Compound; Space group; Functional; Remark; Median phonon energy weighted by contribution to the resistivity at 77 K [meV]
SnTa3S6; P63/mcm, #193; r²SCAN; -; 14
Y3Cu4Ge4; Immm; r²SCAN; -; 14
WMo3; R-3m, #166; PBEsol with spin–orbit coupling; -; 22
MgNi2Sn; Fm-3m, #225; PBEsol with spin–orbit coupling; -; 12
hexagonal Ni3Sn; -; r²SCAN; -; 16
NiRu3Al4; Pmmm; r²SCAN; -; 19
NbMoNi6; Pmm2, #25; r²SCAN; -; 20
NdCuAl3; I4mm, #107; r²SCAN; -; 13
delta-Ni2Al3; -; r²SCAN; -; 24
LaRu2Al2B; P4/mmm, #123; r²SCAN; -; 14
BaMg2Au2; I4/mmm, #139; r²SCAN; -; 7.3
HfRuIrIn; F-43m; PBEsol with spin–orbit coupling; -; 14
YPdAl; Pnma, #62; r²SCAN; -; 12
VWMo; I4mm, #107; PBEsol with spin–orbit coupling; -; 20
DyRu4B4; I41/acd, #142; GGA-PBEsol; -; 14
Pd6AlSe2; I4mm, #107; r²SCAN; -; 7.3
YPdIn; P-62m, #189; r²SCAN; -; 11
CaIr2Si2; I4/mmm; r²SCAN; -; 16
Mo2BC; Cmcm; r²SCAN; Its bands change steeply within kT of the Fermi level, as in a semimetal, so the values depend strongly on where the functional puts the bands' edges; 9.2
LiNi2P2; I4/mmm, #139; r²SCAN; -; 16
TmNiGe3; Cmmm, #65; r²SCAN; -; 11